Simulation summary

Calculations on tetragonal intermetallic Mg4Au3Ga in P4/mmm with DFT-r2SCAN yield a 5d-projected local density of states at the Fermi level per eV per gold atom of 0.051, a 4s-projected local density of states at the Fermi level per eV per gallium atom of 0.095 and a 4p-projected local density of states at the Fermi level per eV per gallium atom of 0.42. With r²SCAN with HSE06 band edges, we obtain for a tantalum substitutional on titanium in titanium dioxide(B) (4i site at (0.1, 0, 0.21)) (remark: further charges may be stable) an unpaired-spin count for q = +1 of 0.00 and an unpaired-spin count for q = 0 of 1. With r²SCAN+rVV10, we obtain for monoclinic lead thorium telluride (PbThTe3) in P21/m a calculated minimum direct band gap with spin-orbit coupling of 0.77 eV. Calculations on monoclinic manganese vanadium sulfide (MnV4S8) in C2/m with DFT-r2SCAN yield a VB1–VB2 splitting in the spin channel of the VBM of 0.06 eV. Calculations on trigonal Zn2TeSe in P3m1 with r²SCAN+rVV10 yield a bulk modulus K of 58 GPa. With r²SCAN+rVV10, we obtain for (H3O)Al(H5O2)F5·2H2O in Pc an electron effective mass along a direction 3° from [001] of 0.53 m_e, an effective mass of electrons along the crystallographic b axis of 0.54 m_e and a conduction-band effective mass 3° off the bc-plane normal of 0.55 m_e. Calculations on triclinic chromium vanadium selenide (CrV3Se6) in P-1 with DFT-r2SCAN yield a Js of 0.51 T and a Fermi-level spin polarization of 100 %. With r²SCAN+U shifted to the HSE06 gap, we obtain for triclinic zinc manganese oxide (Zn2Mn9O13) in P-1 a calculated E_onset − Eg of 0.17 eV, a direct absorption edge (α = 10 μm⁻¹) of 1.22 eV, a 589 nm absorption coefficient due to k-conserving transitions of 7.3 per μm and a theoretical maximum power conversion efficiency of a 0.5 μm thick solar cell from direct absorption of 22.6 %. Calculations on tetragonal intermetallic Hf3TiPd2 in P4mm with DFT-PBEsol yield a D(E) averaged from about 0.4 eV below to about 0.4 eV above EF of 0.697 states/eV per atom. Calculations on Sc4HfTiN6 in C2 with r²SCAN, for the best-conducting or the mean polarisation (remark: above a zero of ε1 at 1.93 eV that is too damped to count) yield a lowest plasmon excitation energy (polarization-averaged or polarized along the best-conducting direction) of 14.36 eV. Calculations on monoclinic NiSb2F8·6H2O in P21/c with r²SCAN+U+rVV10 yield an energy above hull (E_hull) of 0.0 meV atom⁻¹, a D_calc of 3.29 g/cc and an energy of formation including the spin-orbit interaction of -1.618 eV atom⁻¹. With DFT-r2SCAN, we obtain for monoclinic intermetallic V2FeNi6 in C2/m a ΔEf of -0.11 eV atom⁻¹. With r²SCAN+U, we obtain for CaV2O4 in Fddd a vibrational contribution to the free energy at 50 K of 68 meV atom⁻¹, a vibrational contribution to the free energy at 100 K of 67 meV atom⁻¹, a vibrational contribution to the free energy at 200 K of 60 meV atom⁻¹, a vibrational contribution to the free energy at 298 K of 47 meV atom⁻¹, a vibrational contribution to the free energy at 600 K of -32 meV atom⁻¹ and a vibrational contribution to the free energy at 1000 K of -191 meV atom⁻¹. Calculations on AgZnGaPo3 in Cm with Boltzmann equation in r²SCAN+rVV10 yield a coherence fraction κC/(κP + κC) at 300 K in vdW-corrected r2SCAN of 6.08 % and a r2SCAN+vdW average phonon linewidth-to-frequency ratio at 300 K of 3.8 %. Calculations on a missing magnesium atom in monoclinic Mg2Ge3O8 in C2/m (in the growth regime where the defect forms most readily) with r²SCAN with HSE06 band edges yield a formation energy with the Fermi level at midgap of 2.96 eV. With DFT-r2SCAN, we obtain for triclinic Na3MgHP2O8 (101) in P-1 (terminated by half a layer of NaH over NaO, from the bulk band edges) a surface electron affinity (EA) of 0.07 eV. With r²SCAN+rVV10 with independent particles and G0W0's gap, at long wavelengths, we obtain for NaGaSb4 in F222 a Δn(ω→0) in the IPA of 1.006 and an independent-particle refractive index in the long-wavelength limit of 3.83. Calculations on cubic iridium trifluoride in Fd-3m with r²SCAN shifted to the HSE06 gap yield a direct absorption edge (α = 10 μm⁻¹) of 4.19 eV, a 589 nm absorption coefficient due to k-conserving transitions of 0.00 per μm and a theoretical maximum power conversion efficiency of a 0.5 μm thick solar cell from direct absorption of 0.9 %. With r²SCAN+rVV10, we obtain for monoclinic calcium silver tin telluride (CaAgSnTe3) in P21/m an average Bader volume per Ag atom of 20.6 Å3, an average Bader volume per Ca atom of 15.2 Å3, an average Bader volume per Sn atom of 22.9 Å3 and an average Bader volume per Te atom of 39.2 Å3. Calculations on tetragonal intermetallic Ni5Pt4 in I4/mmm with DFT-r2SCAN yield a calculated energy gap including spin-orbit interaction of 0.00 eV. With r²SCAN with HSE06's shift, we obtain for a-Si0.94Al0.06O0.08N1.26 (remark: a learned potential made the glass) a calculated band gap energy by the Tauc method of 4.65 eV and an optical constant n at 633 nm of 2.006. With DFT-r2SCAN, we obtain for tetragonal Ba3Nb2O5S2 in I4/mmm a reflectance dip wavelength of 650 nm and a R_min at the reflectivity dip of 3 %. With DFT-r2SCAN, we obtain for the (10-12) surface of CaZn2As2 in P-3m1 (ending in As over Zn) an isotropic surface stress f (tensile positive) of 0.2 N/m. Calculations on the (110) surface of Ca11CdW2O12F12 in P1 with r²SCAN+rVV10 yield a surface energy σ of 0.87 J/m2. Calculations on monoclinic sodium cerium scandium selenide (Na2CeScSe4) in P2/m with r²SCAN+rVV10 yield a magnetization M of 0.12 Bohr magnetons per atom. With DFT-PBEsol, we obtain for M-type yttrium tantalate a static relative permittivity of 19.1. Calculations on monoclinic intermetallic Mg4Zr in C2/m with DFT-r2SCAN yield a D_calc of 2.78 g/cc, a decomposition energy ΔEd (compound minus competing phases) of 37 meV atom⁻¹, a crystal binding energy relative to isolated atoms of 2.48 eV atom⁻¹ and a total DOS at the Fermi energy of 0.56 per eV per atom. With r²SCAN+U, we obtain for Sr2Pb2ErCu3O8 in P4/mmm a ΔEf of -2.00 eV atom⁻¹. Calculations on monoclinic bismuth rhodium chloride (BiRhCl6) in C2 with r²SCAN+rVV10 yield a mdh* of 3.5 m_e, a Nv at 300 K of 1.7e+20 cm^-3 and a ΔE(VB1–VB2) of 0.42 eV. Calculations on schafarzikite-type MnSb2O4 with r²SCAN+U yield an rms displacement of Mn along c at 298 K of 0.088 Å, an rms thermal displacement of Mn atoms normal to the c axis at 298 K of 0.115 Å, an rms displacement of Sb along c at 298 K of 0.101 Å, an rms thermal displacement of Sb atoms normal to the c axis at 298 K of 0.117 Å, an rms displacement of O along c at 298 K of 0.099 Å and an rms thermal displacement of O atoms normal to the c axis at 298 K of 0.140 Å. With r²SCAN+rVV10, we obtain for a BiOBr/SnS2 heterobilayer a binding energy per unit area of 11.55 meV/Å^2, an interlayer distance of 3.408 Å and a dipole-induced potential step at the interface of -0.054 eV. Calculations on orthorhombic magnesium diselenite in Pbcn with DFT-r2SCAN yield a Vzz(Mg) of -0.46 ×10²¹ V/m², an EFG asymmetry parameter η at the Mg site of 0.34, an abs(CQ) for Mg of 2.20 MHz, a highest NQR transition frequency for Mg of 0.646 MHz, a Vzz(Se) of -37.3 ×10²¹ V/m² and an EFG asymmetry parameter η at the Se site of 0.49.